When ordered Zr0.5Ti0.5Fe [No. 123] is calculated with r²SCAN, the bulk resistivity times mean free path along the axis where the product is largest is 9.08 ×10⁻¹⁶ Ω m² and the spin polarization P of the electric current is 23 %.
When Ta2VTe6 [No. 12] is calculated with r2SCAN+rVV10, the bulk resistivity times mean free path along the axis where the product is largest is 148 ×10⁻¹⁶ Ω m².
When VNiPd [Imm2] is calculated with r²SCAN, the bulk resistivity times mean free path along the axis where the product is largest is 23.6 ×10⁻¹⁶ Ω m².
When ScRu6Ga5 [Cmmm] is calculated with r²SCAN, the bulk resistivity times mean free path along the axis where the product is largest is 11.2 ×10⁻¹⁶ Ω m² and the spin polarization P of the electric current is 5 %.